Calculations on Cl3INp (space group P21/m, No. 11) with r²SCAN+rVV10 yield a mean electron mass of 14.00 electron masses.
Calculations on Cr2K2S6U (space group C2/m, No. 12) with r²SCAN yield a mean electron mass of 1.20 electron masses.
Calculations on AlGa3Sb4 (space group Cm, No. 8) with r²SCAN yield a mean electron mass of 0.05 electron masses.
With GGA-PBEsol, we obtain for Br6KNa2Y (space group R3, No. 146) (remark: doubtful) a mean electron mass of 3.47 electron masses.
Calculations on defect chalcopyrite HgIn2Te4 with GGA-PBEsol yield a mean electron mass of 0.05 electron masses.
With r²SCAN+rVV10, we obtain for RbLiBe2Cl6 (space group R-3) a mean electron mass of 0.48 electron masses.
Calculations on Sc2Te6Tl3Tm (space group C2/m, No. 12) with r²SCAN+rVV10 yield a mean electron mass of 0.82 electron masses.
With r²SCAN+rVV10, we obtain for Li2UAt6 (space group P-31m) a mean electron mass of 9.20 electron masses.
Calculations on GeMg6O8 (space group Fm-3m, No. 225) with v2-sregTM yield a mean electron mass of 0.36 electron masses.
Calculations on CeMgPN (space group R-3m) with r²SCAN yield a mean electron mass of 14.00 electron masses.
With rev-vdW-DF2, we obtain for Ga2SSe (space group P63mc, No. 186) a mean electron mass of 0.15 electron masses.
Calculations on Pt4Sb4ScY3 (space group P-43m, No. 215) with GGA-PBEsol yield a mean electron mass of 0.08 electron masses.
With r²SCAN+U, we obtain for double perovskite Ba2CoO6W a mean electron mass of 2.40 electron masses.
Calculations on Na3Ac2BiS6 (space group C2/m) with r²SCAN+rVV10 yield a mean electron mass of 0.82 electron masses.
With r²SCAN+rVV10, we obtain for BrCl2OTa (space group C2/m, No. 12) a mean electron mass of 2.00 electron masses.
Calculations on Rb7K5O6 (space group Amm2) with r²SCAN+rVV10 yield a mean electron mass of 0.41 electron masses.